SrCaAu (Pnma)
functional: r²SCAN
quadrupole coupling size (Ca): 0.839 MHz
highest NQR line (Ca): 0.165 MHz

Cd2Zr3O8 (C2/m, #12)
functional: PBE0
lowest optical phonon at the zone centre (negative if imaginary): 90.79 cm⁻¹

Ti2FeSi2(010) surface (C2/m, #12), top layer Ti2FeSi2, then Ti2FeSi2
functional: r²SCAN
work function: 4.38 eV

MnU2O2Se3 (I4/mmm, #139)
functional: HSE
theoretical gap of one spin: 1.41 eV

AgCuHgSiSe4 (I-4)
functional: r2SCAN+rVV10
volume: 23.7 Å³/atom

Y2WO6 (P2/c), (100) surface, ending in half a plane of YO2 over O
functional: r²SCAN
outer atoms move out from slab middle (Y): -0.19 Å

Rb3BiO3 (P213, #198)
functional: r²SCAN
electrons per atom (filled shells, Rb 4p): 6.0
band centre from the valence band top (filled shells, Rb 4p): -9.92 eV
electrons per atom (filled shells, Bi 6s): 1.4
band centre from the valence band top (filled shells, Bi 6s): -8.11 eV
electrons per atom (filled shells, Bi 6p): 1.8
band centre from the valence band top (filled shells, Bi 6p): -2.28 eV

Cu3SnP7 (P21/m)
functional: r²SCAN
electrons per atom (filled shells, P 3p): 3.5
band centre from the valence band top (filled shells, P 3p): -4.57 eV

YRu4B4 (I41/acd)
functional: r²SCAN
shear modulus: 116 GPa
Young's modulus: 302 GPa
Poisson ratio: 0.30
density: 8.57 g/cm³
hydrostatic bulk modulus: 257 GPa
universal anisotropy index: 0.07

CaO3 (Aea2, #41), at 300 K
functional: r²SCAN
isochoric heat capacity: 2.63 MJ/(m³ K)

BaAlH5 (Pna21, #33)
functional: r²SCAN
energy above hull: 0.0 meV/atom
cohesive energy: 2.91 eV/atom
density: 3.43 g/cm³

KTaO3/Ba0.5Sr0.5TiO3 on NaTaO3(001)
functional: a dielectric-dependent hybrid + SOC
hole barrier from the first layer into the second: -0.583 eV
theoretical first layer's gap: 3.869 eV
theoretical second layer's gap: 3.300 eV

Zr2ZnIn (P4/mmm, #123)
functional: r²SCAN
electrons per atom (filled shells, Zr 4d): 3.3
band centre from the Fermi level (filled shells, Zr 4d): -1.55 eV
electrons per atom (filled shells, Zn 3d): 9.9
band centre from the Fermi level (filled shells, Zn 3d): -7.14 eV
electrons per atom (filled shells, In 5s): 1.1
band centre from the Fermi level (filled shells, In 5s): -6.13 eV

GdMoO5 (P21/c, #14)
functional: r²SCAN
formation energy: -2.60 eV/atom

InAl3Sb4 (Fmmm, #69)
functional: DFT-LDA
theoretical band gap: 0.00 eV

AgCuBi2O2Se2 (P-4m2, #115)
functional: TASK
hole mass (harmonic mean over directions): 0.612 m_e